Computed values

1. CoTeO4 in P21/c: harmonic phonons (r2SCAN, with PBEsol+U's Born charges) vibrational zero-point energy at the r²SCAN level 69.6 meV atom⁻¹, maximum phonon wavenumber at the r2SCAN level 716 cm⁻¹, softest cell-doubling zone-boundary phonon in r2SCAN (imaginary frequencies given as negative) 81 cm⁻¹, r2SCAN ratio of the top to the bottom of the first phonon gap (1 if gapless) 1.04, volumetric heat capacity at 298 K in the harmonic approximation (r2SCAN) 2.797 MJ/(m³·K)